Formula & Space group & Functional & Result \\
\hline
monoclinic Cu2SiS3 & - & DFT (r2SCAN) & refractive index with the optical electric field at polar angle 88° from the z-axis and azimuthal angle 180° from the x-axis 2.770; refractive index for light polarized along the b axis 2.821; refractive index with the optical electric field at polar angle 2° from the z-axis and azimuthal angle 0° from the x-axis 2.910 \\
ordered MgSe0.5S0.5 & P3m1 & DFT (r2SCAN) & ordinary refractive index 1.995; refractive index for light polarized along the c axis 2.016 \\
Lu3AlO6 (lutetium aluminum oxide) & Cmc21 & DFT (r2SCAN) & refractive index na (E ∥ a) 1.949; refractive index for light polarized along the b axis 1.931; refractive index for light polarized along the c axis 1.950 \\
CdGa4As4Se & R3m & DFT (r2SCAN) & ordinary refractive index 3.313; refractive index for light polarized along the c axis 3.278 \\
Zn3BeSe4 & I-42m & DFT (r2SCAN) & ordinary refractive index 2.491; refractive index for light polarized along the c axis 2.478 \\
YCuSc4S8 (yttrium copper scandium sulfide) & R3m & DFT (r2SCAN) & ordinary refractive index 2.664; refractive index for light polarized along the c axis 2.648 \\
SrHgGeSe4 & Ama2 & r2SCAN and r2SCAN+rVV10 & refractive index na (E ∥ a) 2.382; refractive index for light polarized along the b axis 2.551; refractive index for light polarized along the c axis 2.851 \\